Calculated properties

[r2SCAN] Zn2SiAs3 (No. 44): reflectance dip wavelength = 520 nm, reflectivity at the bottom of the spectral dip = 27 %
[RPBE] PdAu9Ta12N10 (Pm), (001) surface: hydrogen adsorption energy calculated with the RPBE functional = 0.32 eV, RPBE adsorption energy of OH = 1.54 eV, RPBE adsorption energy of H relative to that of OH = -1.22 eV
[LDA] Mn2Fe4AlIn5 (I4/mmm): net magnetic moment μ = 1.1 Bohr magnetons per atom
[r2SCAN] Au6ZnSn2 (No. 65): minimum gold–zinc bond distance d_min = 2.56 angstrom, minimum gold–tin bond distance d_min = 2.90 angstrom
[r²SCAN+rVV10] BiSbBr6 (C2): hole effective mass along a direction 2° from [101] = 0.99 mₑ, mh* along b = 2.9 mₑ, hole effective mass along a direction 4° from [10−1] = 8.8 mₑ
[r²SCAN+U] Fe4GeO8 (No. 12): me* at 7° from a = 11 mₑ, me*[010] = 15 mₑ, conduction-band effective mass at 7° from the normal to the (001) plane = 17 mₑ
[HSE06] PtTe5 (No. 10): lowest q = 0 optical phonon frequency ν_opt (minus sign if imaginary) = 23.67 1/cm
[r2SCAN] LaPt3Al2 (P6/mmm): real dielectric function ε1(633 nm) = -3.4, absorptive part ε2 of the complex permittivity for 633 nm light = 11
[r2SCAN] SnO2, N migration by the interstitial mechanism, rutile, charge +3 (remark: this method missed its lab check): Em along [0 0 1] = 0.62 eV
[r²SCAN+U] Ca6Co3FeO12 (No. 5): [101] hole mass = 2.0 mₑ, hole effective mass along a direction 18° from [10−1] = 5.2 mₑ, mh* along b = 28 mₑ
[r2SCAN] MgIr (P63/mmc): computed energy band gap = 0.0 eV
[r2SCAN] AlCu on amorphous Al2O3 (remark: a learned potential made the glass): separated-electrode WF = 4.32 eV, ideal work of separation with unrelaxed surfaces = 1.44 J m-2
[r2SCAN] La2PdZn (No. 11): bulk modulus B0 = 49 GPa
[r²SCAN with HSE06 band edges] YInF6 (No. 225), V_F: zero-phonon energy for hole capture at a centre of charge 0 = 5.89 eV, Franck–Condon shift for hole capture at charge 0 = 2.25 eV, avg. phonon energy (h⁺ capture at q = 0) = 44 meV, lower bound on the Huang–Rhys factor S for hole capture in charge state 0 = 50.9, classical nonradiative hole-trapping barrier (defect charge 0 before capture) = 1.47 eV, emission maximum assuming radiative hole capture by a center of charge 0 = 3.64 eV
[r2SCAN] SrS3 (Aea2), +1.2% biaxial strain in the (001) plane (remark: doubtful: two programs disagree under PBEsol): conduction-band effective mass = 0.89 mₑ
[G0W0@r²SCAN] Po3Se4 (No. 2): hot-electron lifetime at 2 eV (G0W0) = 14.1 fs, inelastic mean free path (IMFP) of 2 eV electrons from G₀W₀ = 5.5 nm, inelastic mean free path (IMFP) of 5 eV electrons from G₀W₀ = 3.2 nm, hot-hole lifetime at 2 eV (G0W0) = 7.9 fs, hole IMFP at 2 eV (G0W0) = 4.4 nm